When W₄VO₁₂ (space group Fmmm) is calculated with r2SCAN+U, the net moment per formula unit is 0.00 μB.
We ran optB88-vdW on Pt₃TiSiGe (space group P6̄m2) (remark: doubtful: the smearing may have much effect on the result) and found that its net moment per formula unit is 0.00 μB.
When orthorhombic MoCaO₃ is calculated with PBEsol, the net moment per formula unit is 0.00 μB.
We ran r2SCAN+U on Tl3VF6 (space group R-3m) (remark: the magnetic order is undecided) and found that its net moment per formula unit is 2.0 μB.
When Ni₅SiB₂ (space group I4/mcm) is calculated with r2SCAN, the net moment per formula unit is 0.00 μB.
We ran BEEF-vdW on BiGd₂O₂ (space group I4/mmm) (remark: other calculations of this phase find no net moment) and found that its net moment per formula unit is 13.95 μB.
When Rh3Co2 (space group Cmmm) is calculated with BEEF-vdW (remark: another spin order may be lower), the net moment per formula unit is 5.30 μB.
We ran r2SCAN+D4 on tungstyl chloride (WO₂Cl₂) (space group Pmc2₁) and found that its net moment per formula unit is 0.00 μB.